Simulation summary

At the DFT (LDA) level, Cd8S7Se (space group P3m1) shows a unit cell volume of 389.8 Å³ and a number of formula units Z of 1. At the DFT-r2SCAN level, MnRh2Si (space group Fm-3m) shows a unit cell volume of 210.4 Å³ and a number of formula units Z of 4. According to r2SCANh, antifluorite PbMg2 has a unit cell volume (12 atoms) of 315.7 Å³. At the r2SCAN+U level, TlNiAsO4 (space group R-3) shows a unit cell volume (hexagonal axes) of 651.0 Å³, a number of atoms in the cell of 42 and a volume per atom of 15.50 Å³. According to DFT-r2SCAN, Ga4NP2As (space group Pmm2) has a unit cell volume of 146.0 Å³ and a number of atoms in the cell of 8. According to DFT-PBE, MnLaSi (space group P4/nmm) has a unit cell volume (6 atoms) of 125.6 Å³. According to Stillinger-Weber (force field), ZnHg2Te3 (space group I-4m2) has a unit cell volume of 381.7 Å³, a number of formula units Z of 2 and a volume per atom of 31.81 Å³. According to DFT-r2SCAN, MnNaSeS (space group Pmmn) has a unit cell volume of 162.1 Å³ and a number of formula units Z of 2. At the DFT-PBEsol level, InAg4Sc5 (space group P4/mmm) shows a unit cell volume of 198.4 Å³ and a number of atoms in the cell of 10. At the DFT (LDA) level, Al2SeS (space group P21/m) shows a unit cell volume (8 atoms) of 180.0 Å³. According to MACE-MPA-0 (machine-learned potential), MgSnCd2O4 (space group Pmm2) has a unit cell volume (Z = 1) of 132.9 Å³. According to DFT-PBEsol, Cd4Na4AsP3 (space group P-43m) has a unit cell volume of 259.2 Å³ and a number of formula units Z of 1.